[r²SCAN] tetragonal AlPt3Mg2 (space group P4/mmm): conventional cell volume (Z = 1) = 90.72 Å³
[optB86b-vdW] 3R-Ta2CS2 (space group R-3m): conventional cell volume (hexagonal axes) = 237.9 Å³, number of formula units Z = 3
[rVV10] monoclinic Sn2GeMgSe4 (space group Pm): conventional cell volume = 213.4 Å³, number of formula units Z = 1
[r²SCAN] rhombohedral ZrPdF6 (space group R-3): conventional cell volume (hexagonal axes, Z = 3) = 369.4 Å³, volume per atom = 15.39 Å³